{"compound": "CaAu2In3", "space_group": "Pmc21", "method": "r2SCAN", "optical reflectivity R at 450 nm [%]": 67, "optical reflectivity R at 550 nm [%]": 69, "optical reflectivity R at 633 nm [%]": 73, "optical reflectivity R at 650 nm [%]": 73}
{"compound": "monoclinic TiMn3", "space_group": "C2/m, No. 12", "method": "r2SCAN", "E_f [eV atom⁻¹]": 0.03}
{"compound": "theta-TaN", "system": "point defect Va_Ta^0, Ta-rich conditions", "method": "r2SCAN", "formation energy before relaxation [eV]": 4.95}
{"compound": "Ba3ZnPtO6", "space_group": "R-3c", "system": "O vacancy, in the growth that favours it most", "method": "r2SCAN with HSE06 band edges", "remark": "further charges may be stable", "formation energy with the Fermi level at midgap [eV]": 1.51}
{"compound": "La4Y3ScS8", "space_group": "R-3m", "method": "r2SCAN", "shortest Sc–S bond length [Å]": 2.69, "shortest Y–S bond length [Å]": 2.75, "shortest La–S bond length [Å]": 2.92}
{"compound": "tetragonal Y4Si2O7S3", "space_group": "I4_1/amd, No. 141", "system": "holes", "method": "r2SCAN + SOC", "remark": "The holes are so heavy that they may hop rather than move in bands, which the calculation assumes", "(S²σ/τ)_max at T = 300 K [×10¹⁰ W/(m K² s)]": 3.7, "(S²σ/τ)_max at T = 600 K [×10¹⁰ W/(m K² s)]": 4.9, "(S²σ/τ)_max at T = 900 K [×10¹⁰ W/(m K² s)]": 6.0}
{"compound": "amorphous W52Ni37Al11", "method": "r2SCAN", "remark": "a learned potential made the glass; some cells are partly ordered; this method failed its lab check", "κ_tot at 100 K [W m⁻¹ K⁻¹]": 2.04, "κ_tot at 150 K [W m⁻¹ K⁻¹]": 2.91, "κ_tot at 200 K [W m⁻¹ K⁻¹]": 3.74, "κ_tot at 250 K [W m⁻¹ K⁻¹]": 4.56, "κ_tot at 400 K [W m⁻¹ K⁻¹]": 7.04, "κ_tot at 500 K [W m⁻¹ K⁻¹]": 8.71}
{"compound": "HfMoSi3C5", "space_group": "P3m1", "method": "PET-MAD-S 1.6 (machine-learned potential)", "c44 [GPa]": 66.62, "isotropic Poisson ratio (VRH)": 0.289, "longitudinal sound speed in the polycrystalline material [km s⁻¹]": 7.587, "S-wave velocity of the polycrystalline material [km s⁻¹]": 4.133, "Debye characteristic temperature from elastic data [K]": 600.6}